Calculated properties

With r²SCAN, we obtain for Rb3BaMg2H9 (P-3m1) a mean atomic volume of 17 Å³/atom. Calculations on Y8Bi3AsTe4 (R-3m) with r2SCAN+rVV10 yield an EFG tensor eigenvalue V_zz for Bi of 2.83 ×10²¹ V/m², a η of the EFG at Bi of 0.77, a Bi NQCC (absolute value) of 28.9 MHz, a position of the highest-frequency peak in the bismuth NQR spectrum of 4.58 MHz, an EFG tensor eigenvalue V_zz for As of 1.19 ×10²¹ V/m² and a η of the EFG at As of 0.00. With PBEsol, we obtain for Ge1 Li2 O4 Zn1 (I4̄2m, tetragonal) an electron effective mass of 0.37 m_0. With r2SCAN+rVV10, we obtain for Cl1 Ir1 La1 (P3̄m1, trigonal) a volumetric mass density of 7.58 g/cc, an energy relative to competing phases of 52 meV atom⁻¹, a cohesive energy of 6.05 eV per atom and a N(E_F) of 0.23 per eV per atom. Calculations on the (110) surface of OsRuP4 (P2/m) (5.0 Å film) with r²SCAN yield an E_vac − E_VBM of 4.8 eV. With r2SCAN+rVV10, we obtain for Ba4 Bi3 K1 O1 (I4/mcm, tetragonal) (temp. 300 K) an a-axis phonon thermal conductivity κ_ph of 0.99 W/(m K), a lattice thermal conductivity κ_l in the b direction of 0.99 W/(m K) and a c-axis lattice thermal conductivity of 1.1 W/(m K). With r2SCAN+U, we obtain for TbNi(SO4)(OH)3 (Pnma) an electron effective mass for density of states calculations of 26 m_0, a conduction-band effective DOS at room temperature of 3.3e+21 cm⁻³, an energy separation to the next conduction band of the same spin of 0.00 eV, a hole effective mass of 11 m_0, a m*_DOS,h of 11 m_0 and a 300 K effective density of valence-band states N_V of 9.7e+20 cm⁻³. With r2SCAN+rVV10, we obtain for Mn3 Rb2 S4 (Ibam, orthorhombic) a mean phonon frequency ⟨ω⟩ for Rb atoms of 74 1/cm, a mean phonon frequency ⟨ω⟩ for Mn atoms of 177 1/cm and a mean phonon frequency ⟨ω⟩ for S atoms of 227 1/cm.